## NbGaF6 (R-3)
DFT (r2SCAN) results
average volume per atom: 23 A^3/atom

## tetragonal TlInCuCl2Br2 (I4mm)
WC results
average volume per atom: 26 A^3/atom

## rhombohedral InAlPSb (R3m), +2.4% uniaxial strain parallel to [1-100]
MACE-MPA-0 (machine-learned potential) results
average volume per atom: 28 A^3/atom

## trigonal CdZn2S3 (P3m1), at 1.5 GPa
PBEsol+D3(BJ) results
average volume per atom: 20 A^3/atom

## Li2Y14SnSi15 (Pmm2)
DFT (r2SCAN) results
average volume per atom: 22 A^3/atom

## trigonal YInHfTe5 (P-3)
r2SCAN+rVV10 results
average volume per atom: 35 A^3/atom

## orthorhombic InAl2GaP4 (Pmm2)
GFN1-xTB (tight binding) results
average volume per atom: 23 A^3/atom

## Ba2PdAl3 (P63/mmc)
DFT (r2SCAN) results
average volume per atom: 26 A^3/atom